Simulation summary

1. IrNiCuAl3 (P4mm): MACE-MPA-0 (machine-learned potential) unit cell volume 77.41 Å³, number of formula units Z 1
2. CSe (P213): r²SCAN+rVV10 unit cell volume 227.0 Å³, number of atoms in the cell 8, volume per atom 28.38 Å³
3. C₃PbSi (R3m): rev-vdW-DF2 unit cell volume (hexagonal axes) 377.9 Å³, number of atoms in the cell 30, volume per atom 12.60 Å³
4. Au (Fm-3m): GGA-PBE volume of the conventional unit cell (4 atoms) 71.63 Å³, volume per atom 17.91 Å³
5. zinc-blende magnesium selenide (F4̄3m): vdW-DF-C09 unit cell volume (8 atoms) 213.4 Å³
6. Fe5Co4Pd (P4/mmm): GGA-PBEsol volume of the conventional unit cell (10 atoms) 114.3 Å³
7. rock-salt silver fluoride: r²SCAN+rVV10 cell volume 116.6 Å³, number of formula units Z 4, volume per atom 14.57 Å³
8. Al₂HgSTe₃ (P1): r²SCAN+rVV10 cell volume V 208.7 Å³, number of atoms in the cell 7